DFT results

Calculations on BaMnIrO₆ (space group P312, No. 149) with r2SCAN+U yield a vib. entropy (50 K) of 18.9 J/(mol K), a vib. entropy (100 K) of 54.0 J/(mol K), a vib. entropy (200 K) of 123.3 J/(mol K), a vib. entropy (298 K) of 183.6 J/(mol K), a vib. entropy (600 K) of 316.8 J/(mol K) and a vib. entropy (1000 K) of 425.7 J/(mol K).

With r2SCAN meta-GGA, we obtain for Ga₂MoO₄(SeO₃)₂ (space group Pnma, No. 62) a vib. entropy (50 K) of 21 J/(mol K), a vib. entropy (100 K) of 75 J/(mol K), a vib. entropy (200 K) of 190 J/(mol K), a vib. entropy (298 K) of 288 J/(mol K), a vib. entropy (600 K) of 507 J/(mol K) and a vib. entropy (1000 K) of 686 J/(mol K).

Calculations on CaV₄O₉ (space group P4/n, No. 85) with r2SCAN+U yield a vib. entropy (50 K) of 11 J/(mol K), a vib. entropy (100 K) of 52 J/(mol K), a vib. entropy (200 K) of 153 J/(mol K), a vib. entropy (298 K) of 244 J/(mol K), a vib. entropy (600 K) of 445 J/(mol K) and a vib. entropy (1000 K) of 612 J/(mol K).

With r2SCAN meta-GGA, we obtain for ZrV2O7 (space group Pa-3) a vib. entropy (50 K) of 26 J/(mol K), a vib. entropy (100 K) of 68 J/(mol K), a vib. entropy (200 K) of 151 J/(mol K), a vib. entropy (298 K) of 218 J/(mol K), a vib. entropy (600 K) of 363 J/(mol K) and a vib. entropy (1000 K) of 483 J/(mol K).

With r2SCAN+U+rVV10, we obtain for Cs3V2Br9 (space group P63/mmc) a vib. entropy (50 K) of 140 J/(mol K), a vib. entropy (100 K) of 307 J/(mol K), a vib. entropy (200 K) of 518 J/(mol K), a vib. entropy (298 K) of 651 J/(mol K), a vib. entropy (600 K) of 892 J/(mol K) and a vib. entropy (1000 K) of 1068 J/(mol K).

With r2SCAN+rVV10, we obtain for AgBi₅Se₈ (space group F4̄3m, No. 216) a vib. entropy (50 K) of 151 J/(mol K), a vib. entropy (100 K) of 323 J/(mol K), a vib. entropy (200 K) of 542 J/(mol K), a vib. entropy (298 K) of 676 J/(mol K), a vib. entropy (600 K) of 917 J/(mol K) and a vib. entropy (1000 K) of 1095 J/(mol K).

Calculations on LiFe(PO4)(OH) (space group P-1) with r2SCAN+U yield a vib. entropy (50 K) of 4.5 J/(mol K), a vib. entropy (100 K) of 23.4 J/(mol K), a vib. entropy (200 K) of 75.6 J/(mol K), a vib. entropy (298 K) of 125.1 J/(mol K), a vib. entropy (600 K) of 241.2 J/(mol K) and a vib. entropy (1000 K) of 342.0 J/(mol K).

With r2SCAN meta-GGA, we obtain for Zr6O11 (space group Pmm2) a vib. entropy (50 K) of 22 J/(mol K), a vib. entropy (100 K) of 83 J/(mol K), a vib. entropy (200 K) of 218 J/(mol K), a vib. entropy (298 K) of 335 J/(mol K), a vib. entropy (600 K) of 590 J/(mol K) and a vib. entropy (1000 K) of 796 J/(mol K).

Calculations on Nd(OH)₂Cl (space group P2₁/m, No. 11) with r2SCAN meta-GGA yield a vib. entropy (50 K) of 9.0 J/(mol K), a vib. entropy (100 K) of 31.2 J/(mol K), a vib. entropy (200 K) of 76.8 J/(mol K), a vib. entropy (298 K) of 114.0 J/(mol K), a vib. entropy (600 K) of 193.8 J/(mol K) and a vib. entropy (1000 K) of 259.2 J/(mol K).

Calculations on CaY2O4 (space group Cmcm) with r2SCAN meta-GGA yield a vib. entropy (50 K) of 9.1 J/(mol K), a vib. entropy (100 K) of 35.0 J/(mol K), a vib. entropy (200 K) of 97.3 J/(mol K), a vib. entropy (298 K) of 149.8 J/(mol K), a vib. entropy (600 K) of 259.7 J/(mol K) and a vib. entropy (1000 K) of 346.5 J/(mol K).

With r2SCAN meta-GGA, we obtain for Cu₂MgSiSeS₃ (space group Cm, No. 8) a vib. entropy (50 K) of 25.6 J/(mol K), a vib. entropy (100 K) of 76.0 J/(mol K), a vib. entropy (200 K) of 165.6 J/(mol K), a vib. entropy (298 K) of 232.0 J/(mol K), a vib. entropy (600 K) of 362.4 J/(mol K) and a vib. entropy (1000 K) of 461.6 J/(mol K).

With r2SCAN meta-GGA, we obtain for EuNi₂As₂ (space group I4/mmm, No. 139) a vib. entropy (50 K) of 24.0 J/(mol K), a vib. entropy (100 K) of 69.5 J/(mol K), a vib. entropy (200 K) of 140.0 J/(mol K), a vib. entropy (298 K) of 186.0 J/(mol K), a vib. entropy (600 K) of 271.0 J/(mol K) and a vib. entropy (1000 K) of 334.5 J/(mol K).

Calculations on Zr₂CS MAX phase (space group P6₃/mmc, No. 194) with r2SCAN meta-GGA yield a vib. entropy (50 K) of 2.8 J/(mol K), a vib. entropy (100 K) of 17.2 J/(mol K), a vib. entropy (200 K) of 53.6 J/(mol K), a vib. entropy (298 K) of 83.6 J/(mol K), a vib. entropy (600 K) of 146.4 J/(mol K) and a vib. entropy (1000 K) of 195.6 J/(mol K).

Calculations on Ni₇Pt (space group Fm3̄m, No. 225) with r2SCAN meta-GGA yield a vib. entropy (50 K) of 12.8 J/(mol K), a vib. entropy (100 K) of 61.6 J/(mol K), a vib. entropy (200 K) of 160.8 J/(mol K), a vib. entropy (298 K) of 232.0 J/(mol K), a vib. entropy (600 K) of 365.6 J/(mol K) and a vib. entropy (1000 K) of 466.4 J/(mol K).

With r2SCAN meta-GGA, we obtain for LiN₃ (space group C2/m, No. 12) a vib. entropy (50 K) of 3.6 J/(mol K), a vib. entropy (100 K) of 18.0 J/(mol K), a vib. entropy (200 K) of 49.6 J/(mol K), a vib. entropy (298 K) of 74.8 J/(mol K), a vib. entropy (600 K) of 128.0 J/(mol K) and a vib. entropy (1000 K) of 172.4 J/(mol K). Experimentally, it has a standard entropy of 72 J/(mol K).

With r2SCAN meta-GGA, we obtain for Ba₄Cu₃ScO₉ (space group Pm3̄n, No. 223) a vib. entropy (50 K) of 29 J/(mol K), a vib. entropy (100 K) of 112 J/(mol K), a vib. entropy (200 K) of 284 J/(mol K), a vib. entropy (298 K) of 418 J/(mol K), a vib. entropy (600 K) of 688 J/(mol K) and a vib. entropy (1000 K) of 899 J/(mol K).

With r2SCAN meta-GGA, we obtain for Na3Mg2P5O16 (space group P2/c) a vib. entropy (50 K) of 26 J/(mol K), a vib. entropy (100 K) of 107 J/(mol K), a vib. entropy (200 K) of 283 J/(mol K), a vib. entropy (298 K) of 434 J/(mol K), a vib. entropy (600 K) of 783 J/(mol K) and a vib. entropy (1000 K) of 1082 J/(mol K).

Calculations on CrB4 (space group Pnnm) with r2SCAN meta-GGA yield a vib. entropy (50 K) of 0.0 J/(mol K), a vib. entropy (100 K) of 2.5 J/(mol K), a vib. entropy (200 K) of 17.5 J/(mol K), a vib. entropy (298 K) of 39.5 J/(mol K), a vib. entropy (600 K) of 101.5 J/(mol K) and a vib. entropy (1000 K) of 158.5 J/(mol K).

Calculations on CaSiTeO₆ (space group P312, No. 149) with r2SCAN meta-GGA yield a vib. entropy (50 K) of 5.4 J/(mol K), a vib. entropy (100 K) of 26.1 J/(mol K), a vib. entropy (200 K) of 79.2 J/(mol K), a vib. entropy (298 K) of 131.4 J/(mol K), a vib. entropy (600 K) of 256.5 J/(mol K) and a vib. entropy (1000 K) of 362.7 J/(mol K).

Calculations on SmMnSbO (space group P4/nmm) with r2SCAN meta-GGA yield a vib. entropy (50 K) of 16.4 J/(mol K), a vib. entropy (100 K) of 46.8 J/(mol K), a vib. entropy (200 K) of 96.0 J/(mol K), a vib. entropy (298 K) of 130.4 J/(mol K), a vib. entropy (600 K) of 196.4 J/(mol K) and a vib. entropy (1000 K) of 246.8 J/(mol K).

Calculations on Cs4PbCl6 (space group R-3c) with r2SCAN+rVV10 yield a vib. entropy (50 K) of 122 J/(mol K), a vib. entropy (100 K) of 262 J/(mol K), a vib. entropy (200 K) of 436 J/(mol K), a vib. entropy (298 K) of 542 J/(mol K), a vib. entropy (600 K) of 732 J/(mol K) and a vib. entropy (1000 K) of 871 J/(mol K).

Calculations on rhombohedral CoZrF₆ with r2SCAN+U yield a vib. entropy (50 K) of 18.4 J/(mol K), a vib. entropy (100 K) of 63.2 J/(mol K), a vib. entropy (200 K) of 145.6 J/(mol K), a vib. entropy (298 K) of 208.8 J/(mol K), a vib. entropy (600 K) of 336.0 J/(mol K) and a vib. entropy (1000 K) of 435.2 J/(mol K).

With r2SCAN+U, we obtain for Ba2CoSbO6 (space group I4/mmm) a vib. entropy (50 K) of 15 J/(mol K), a vib. entropy (100 K) of 61 J/(mol K), a vib. entropy (200 K) of 155 J/(mol K), a vib. entropy (298 K) of 231 J/(mol K), a vib. entropy (600 K) of 387 J/(mol K) and a vib. entropy (1000 K) of 510 J/(mol K).

With r2SCAN+rVV10, we obtain for CsMgBr3 (space group P63/mmc) a vib. entropy (50 K) of 48.0 J/(mol K), a vib. entropy (100 K) of 105.5 J/(mol K), a vib. entropy (200 K) of 180.0 J/(mol K), a vib. entropy (298 K) of 227.5 J/(mol K), a vib. entropy (600 K) of 313.0 J/(mol K) and a vib. entropy (1000 K) of 376.5 J/(mol K).